Calculated properties

Within r²SCAN+D3(BJ), HfZr₃STe₇ in P3m1, trigonal (-1.6% (0001) biaxial strain) is found to have a density of electronic states g(E) within roughly 0.4 eV on either side of the Fermi level of 0.266 states/eV per atom, a strain-induced change in total energy of 4.986 meV/atom and a ⟨σ∥⟩ (tension positive) of -1.571 GPa.

Within LDA, SrCaY₂Au₄Zn₄ in C2/m, monoclinic (+2.4% (001) biaxial strain) (remark: doubtful: the average over energy may be far from the value at the Fermi level itself, and can even change the other way) is found to have a density of electronic states g(E) within roughly 0.4 eV on either side of the Fermi level of 0.624 states/eV per atom.

Y₂Lu₂As₂SbBi in P2/m, monoclinic was studied in r2SCAN, where its density of electronic states g(E) within roughly 0.4 eV on either side of the Fermi level equals 0.135 states/eV per atom and its ΔH_mix relative to Lu₄As₂SbBi (P2/m) and Y₄As₂SbBi (P2/m) equals 4.993 meV/atom.

CoPt₁₂Ni₃ in P4/mmm, tetragonal was studied in PBEsol, where its density of electronic states g(E) within roughly 0.4 eV on either side of the Fermi level equals 1.412 states/eV per atom, its spin polarization P close to the Fermi level equals -29.45 % and its maximum atom-resolved spin moment equals 1.956 Bohr magnetons.

Ti10Mn8FeRu in I4/mmm was studied in BEEF-vdW, where its density of electronic states g(E) within roughly 0.4 eV on either side of the Fermi level equals 1.174 states/eV per atom, its spin polarization P close to the Fermi level equals -18.04 % and its maximum atom-resolved spin moment equals 0.810 Bohr magnetons.

Ca₆InGaO₂ in Fm3̄m, cubic was studied in HSE12s, where its density of electronic states g(E) within roughly 0.4 eV on either side of the Fermi level equals 0.462 states/eV per atom and its highest zone-center phonon frequency of the computed cell equals 335.0 1/cm.

Within r2SCAN, Nb at the Sc position in Sc₂CoAl₈ in P4/mmm, tetragonal (1 of 8 replaced) is found to have a density of electronic states g(E) within roughly 0.4 eV on either side of the Fermi level of 0.313 states/eV per atom.

Within GAM, In substituting for Au (site 4 of 5) in MgAu14Al in P4/mmm (1 in 28) (remark: doubtful: the k-mesh, or the interpolation on it, may be too coarse) is found to have a density of electronic states g(E) within roughly 0.4 eV on either side of the Fermi level of 0.310 states/eV per atom.

Within r²SCAN+D3(BJ), HfTa₂TiSe₈ in Cm, monoclinic is found to have a density of electronic states g(E) within roughly 0.4 eV on either side of the Fermi level of 0.389 states/eV per atom.

Zr6O3N in R32 (R32 order with 50% unlike pairs) was studied in r2SCAN, where its density of electronic states g(E) within roughly 0.4 eV on either side of the Fermi level equals 0.376 states/eV per atom and its total energy with respect to the R3-ordered phase equals 4.390 meV/atom.

P substituting for S (site 3 of 5) in Sn4S5SeTe2 in Pm (1 in 10) was studied in HISS, where its density of electronic states g(E) within roughly 0.4 eV on either side of the Fermi level equals 0.122 states/eV per atom.

Within WC, Hf2TiMnAl3 in P6mm (remark: doubtful) is found to have a density of electronic states g(E) within roughly 0.4 eV on either side of the Fermi level of 0.737 states/eV per atom, a spin polarization P close to the Fermi level of 17.91 % and a maximum atom-resolved spin moment of 2.058 Bohr magnetons.

Cu₃Fe₇Ni₂Pd₂ in P4mm, tetragonal was studied in PBEsol, where its density of electronic states g(E) within roughly 0.4 eV on either side of the Fermi level equals 0.799 states/eV per atom, its spin polarization P close to the Fermi level equals -50.51 % and its maximum atom-resolved spin moment equals 2.752 Bohr magnetons.

PtRhCuAl₃ in I4/mmm, tetragonal was studied in HSE06, where its density of electronic states g(E) within roughly 0.4 eV on either side of the Fermi level equals 0.301 states/eV per atom and its highest zone-center phonon frequency of the computed cell equals 338.0 1/cm.

Within HISS, Zr₃As₄ in I4̄3d, cubic is found to have a density of electronic states g(E) within roughly 0.4 eV on either side of the Fermi level of 0.116 states/eV per atom.

HfNb2Pd15Si3 in Cmmm (-0.8% uniaxial strain along [010]) was studied in r2SCAN, where its density of electronic states g(E) within roughly 0.4 eV on either side of the Fermi level equals 0.586 states/eV per atom, its strain-induced change in total energy equals 0.632 meV/atom and its σ_uniaxial (tensile > 0) equals -1.771 GPa.

Ta₂Nb₂CN₃ in Cm, monoclinic was studied in WC, where its density of electronic states g(E) within roughly 0.4 eV on either side of the Fermi level equals 0.308 states/eV per atom.

A neutral O vacancy in Sr2MoAlO6 in Fm-3m (40-atom cell) was studied in r2SCAN, where its density of electronic states g(E) within roughly 0.4 eV on either side of the Fermi level equals 0.239 states/eV per atom, its spin polarization P close to the Fermi level equals 96.74 % and its total magnetization of the cell equals 6 Bohr magnetons.

Within OFR2, Cd at the Mn position in MoMnFeAl in F4̄3m, cubic (1 of 8 replaced) is found to have a density of electronic states g(E) within roughly 0.4 eV on either side of the Fermi level of 0.457 states/eV per atom.

ZrPdSn in P6₃/mmc, hexagonal was studied in PBEsol, where its density of electronic states g(E) within roughly 0.4 eV on either side of the Fermi level equals 0.625 states/eV per atom.

Within r2SCAN, In substituting for Sn in SnCo3Ge2 in P6/mmm (1 in 6) is found to have a density of electronic states g(E) within roughly 0.4 eV on either side of the Fermi level of 0.487 states/eV per atom.

Within r²SCAN+rVV10, HfSnS₂Te₂ in P3m1, trigonal is found to have a density of electronic states g(E) within roughly 0.4 eV on either side of the Fermi level of 0.252 states/eV per atom.

Within SOGGA, Bi substituting for Sn (site 1 of 4) in NiAg11Sn4 in Pmm2 (1 in 8) is found to have a density of electronic states g(E) within roughly 0.4 eV on either side of the Fermi level of 0.333 states/eV per atom.

Cu at the Ti position in Ti₂Ag in I4/mmm, tetragonal (1 of 18 replaced) was studied in HSE06, where its density of electronic states g(E) within roughly 0.4 eV on either side of the Fermi level equals 0.446 states/eV per atom.